{"formula": "cubic CoNiSn", "sg": "#216", "xc": "MS-PBEl", "remark": "not the ground state; doubtful", "unit cell volume [Å³]": 188.2, "number of atoms in the cell": 12}
{"formula": "monoclinic FeCoPt6Ni6", "sg": "#8", "xc": "EAM (force field)", "unit cell volume [Å³]": 353.6, "number of atoms in the cell": 28}
{"formula": "LaNiIn4", "sg": "Cmcm", "xc": "r2SCAN+rVV10", "unit cell volume (24 atoms) [Å³]": 542.6, "volume per atom [Å³]": 22.61}
{"formula": "monoclinic CsK2NaAu2As2", "sg": "#6", "xc": "DFT (r2SCAN)", "unit cell volume [Å³]": 241.3, "number of formula units Z": 1}
{"formula": "trigonal Nb8Fe13Si3", "sg": "#164", "xc": "DFT (r2SCAN)", "unit cell volume (24 atoms) [Å³]": 323.5}
{"formula": "wurtzite mercury(II) selenide", "sg": "#186", "xc": "PET-OMat-S (machine-learned potential)", "unit cell volume (Z = 2) [Å³]": 123.5}
{"formula": "LiCa2Si3", "sg": "Fmmm", "xc": "DFT (PBE)", "unit cell volume [Å³]": 1021, "number of formula units Z": 8}
{"formula": "tetragonal ScInN2", "sg": "#123", "xc": "PET-OMAD-S+D3(BJ) (machine-learned potential)", "unit cell volume [Å³]": 46.53, "number of formula units Z": 1}